According to DFT-r2SCAN, HgCsBr<sub>3</sub> [P6<sub>3</sub>/mmc] has a total spin moment per formula unit of 0.00 μB.
According to DFT-r2SCAN, AgO [C2/m] has a magnetic moment of 0.00 μB per formula unit.
At the DFT-PBEsol level, Sn<sub>2</sub>Cu<sub>5</sub> [Cmcm] shows a total spin moment of 0.00 μB/formula unit.
At the DFT-r2SCAN level, TiScLiO<sub>4</sub> [Ima2] shows a magnetic moment of 0.00 μB per formula unit.
According to r²SCAN+rVV10, Ag2Au4S3 [P-3m1] has a magnetic moment of 0.00 μB/formula unit.
At the DFT-r2SCAN level, PtPd<sub>6</sub>Fe<sub>3</sub> [P2<sub>1</sub>/m] shows a magnetic moment of 12.27 μB per formula unit.
At the DFT-r2SCAN level, AlCuCl<sub>4</sub> [I-4] shows a magnetic moment of 0.00 μB/formula unit.
At the r²SCAN+rVV10 level, W4Mo3Te6S8 [P-6] shows a total spin moment of 0.00 μB/formula unit.
At the DFT-r2SCAN level, U<sub>2</sub>Ba<sub>2</sub>Cs<sub>2</sub>O<sub>9</sub> [P-3m1] shows a magnetic moment of 0.00 μB per formula unit.
At the v2-sregTM level, AlCo<sub>4</sub>Hf<sub>3</sub> [R-3m] (remark: another spin order may be lower) shows a total spin moment per formula unit of 3.01 μB.
According to DFT-r2SCAN, Ga<sub>9</sub>Ni<sub>8</sub> [P-3m1] has a magnetic moment of 0.00 μB/formula unit.
At the DFT (LDA) level, VMgO<sub>3</sub> [Cmcm] (remark: other calculations of this phase find no net moment) shows a magnetic moment of 1.0 μB per formula unit.
At the DFT-r2SCAN level, Na<sub>2</sub>CsBO<sub>3</sub> [Pmmn] shows a net moment per formula unit of 0.00 μB.
According to r²SCAN+rVV10, CoLa<sub>6</sub>As<sub>2</sub> [Pmc2<sub>1</sub>] has a magnetic moment of 0.00 μB/formula unit.
According to DFT (LDA), Pd<sub>8</sub>CuCo [Cmmm] (remark: another spin order may be lower) has a total magnetic moment per formula unit of 3.95 μB.
At the r²SCAN+rVV10 level, OsMg<sub>19</sub>S<sub>20</sub> [Pmmm] shows a magnetic moment of 0.00 μB/formula unit.
At the PBE0 level, Sc3CrO6 [R-3] (remark: in its own antiferromagnetic order) shows a total magnetization of 0.00 μB per formula unit.
According to r²SCAN+rVV10, EuHg23Cd8S32 [P-42m] (remark: the magnetic order is undecided) has a total spin moment of 6.73 μB/formula unit.
At the DFT-r2SCAN level, Gd2PdAl4Si2 [I4/mmm] (remark: another spin order may be lower) shows a total spin moment of 14.33 μB per formula unit.
At the DFT-r2SCAN level, Ag<sub>3</sub>Sr<sub>6</sub>Te<sub>8</sub> [R-3m] shows a net magnetisation per formula unit of 0.00 μ_B.
At the DFT-r2SCAN level, LiBa4B3N6 [R3m] shows a magnetic moment of 0.00 μB/formula unit.
According to MS-PBEl, rutile MoO<sub>2</sub> has a total spin moment of 2.00 μB/formula unit.
According to r²SCAN+rVV10, TlSrBr3 [Cmcm] has a magnetic moment of 0.00 μB per formula unit.
At the DFT-r2SCAN level, Al<sub>4</sub>Co<sub>3</sub>Li<sub>2</sub> [I4/mmm] shows a total magnetic moment per formula unit of 0.00 μB.